Simulation summary

PBEsol gives Ca₃GeS (Pm3̄m) a conventional cell volume of 139.3 Å³ and a number of formula units Z of 1.
SevenNet-l3i5 (machine-learned potential) predicts that AgF₂H (R3̄m) has a conventional cell volume (hexagonal axes) of 178.9 Å³ and a number of atoms in the cell of 12.
PBEsol gives CrSn₂ (P6₂22) a conventional cell volume (Z = 3) of 176.2 Å³ and a volume per atom of 19.58 Å³.
r²SCAN gives NbZn5 (Cmmm) a conventional cell volume (Z = 2) of 175.9 Å³.
r²SCAN gives TaMoC (Pca2₁) a conventional cell volume of 156.6 Å³ and a number of formula units Z of 4.
vdW-DF-C09 predicts that Ta2Nb3Hg (Cmmm) has a conventional cell volume (12 atoms) of 213.5 Å³.
MACE-MPA-0 (machine-learned potential) predicts that YLuHf₄Zr₂ (Pmm2) has a conventional cell volume of 195.1 Å³ and a number of atoms in the cell of 8.
vdW-DF2 gives ScNiZnAl (Imm2) a conventional cell volume (8 atoms) of 126.8 Å³ and a volume per atom of 15.85 Å³.